We ran PBEsol on TaMoSi (No. 46) and found that its density of states within about 0.2 eV of the Fermi level is 0.787 states/eV per atom, its shear modulus (Hill average) is 119.2 GPa, its Young's modulus (Hill average) is 306.8 GPa, its Drude plasma energy (mean over directions) is 3.818 eV, its resistivity times mean free path, ρλ (mean over directions) is 11.49 10⁻¹⁶ Ω m² and its Poisson's ratio (Hill average) is 0.287.